Simulation summary

| Crystal | Space group | Functional | Result |
|---|---|---|---|
| CuKO2 | No. 63 | r²SCAN+rVV10 | unit cell volume 267.0 Å³; number of formula units Z 4; volume per atom 16.69 Å³ |
| Au5Mg | No. 189 | r2SCAN | volume of the unit cell 104.6 Å³; number of atoms in the cell 6 |